Calculated properties

Task: estimate the revTPSS result for tetragonal BFe2.
Answer: magnetic moment per formula unit 3.8 μB

Q: What does r2SCAN meta-GGA give for monoclinic Hf2Lu2O7 in C2/m, no. 12?
A: The total spin moment is 0.00 μB per formula unit.

Task: estimate the r2SCAN+rVV10 result for monoclinic F5MgSb in C2/c, no. 15.
Answer: total magnetic moment 0.00 μB/formula unit

Task: estimate the DFT (PBEsol) result for tetragonal N4Nb2TaV in P4/mmm, no. 123 (remark: another spin order may be lower).
Answer: total spin moment 0.81 μB per formula unit

Q: What does r2SCAN meta-GGA give for orthorhombic CSi in Pmn21, no. 31?
A: The magnetic moment is 0.00 μB/formula unit.

Task: estimate the r2SCAN meta-GGA result for monoclinic BaO5Ti2 in C2, no. 5.
Answer: total magnetic moment 0.00 μB/formula unit

Q: What does r2SCAN+U+rVV10 give for monoclinic F12Mn2Zn3 in C2/m, no. 12 (remark: the magnetic order is undecided)?
A: The net moment is 8.00 μB per formula unit.

Q: What does r2SCAN+rVV10 give for rhombohedral In7Te10 in R32, no. 155?
A: The total magnetic moment per formula unit is 0.00 μB.